Simulation summary

crystal & space group & theory & result \\
\hline
monoclinic Ba$_{3}$In$_{2}$As$_{4}$ & No. 15 & r²SCAN+rVV10 & √⟨u²⟩ per Cartesian component for Ba at 298 K 0.122 Å; √⟨u²⟩ per Cartesian component for In at 298 K 0.104 Å; √⟨u²⟩ per Cartesian component for As at 298 K 0.107 Å \\
Cs2RuO4 & Pnma & DFT-r2SCAN & √⟨u²⟩ per Cartesian component for Cs at 298 K 0.159 Å; √⟨u²⟩ per Cartesian component for Ru at 298 K 0.129 Å; √⟨u²⟩ per Cartesian component for O at 298 K 0.192 Å \\